{"formula": "ordered Mg0.75Zn0.25O", "sg": "Cmmm, orthorhombic", "case": "Zn interstitial (Zn_i), at the allowed chemical potentials that minimize its formation energy", "xc": "r²SCAN with HSE06 band edges", "remark": "further charges may be stable", "formation energy with Fermi level in mid gap [eV]": 4.48}
{"formula": "Ge1 In1 Te3", "sg": "P-31m, trigonal", "case": "F-for-Te substitution (F_Te), at the allowed chemical potentials that minimize its formation energy", "xc": "r²SCAN+rVV10 with HSE06 band edges", "formation energy with Fermi level in mid gap [eV]": 0.92}